DFT results

Q: What does r2SCAN meta-GGA give for Li<sub>2</sub>TlNbS<sub>4</sub> (I-42m, No. 121)?
A: The m*<sub>DOS</sub> (electrons) is 3.2 mₑ, the N<sub>c</sub> at 300 K is 1.4e+20 cm⁻³, the energy separation between the two lowest conduction bands is 0.30 eV, the hole mass is 0.71 mₑ, the hole density-of-states effective mass is 2.7 mₑ and the hole effective density of states (Nv) at 300 K is 1.1e+20 cm⁻³.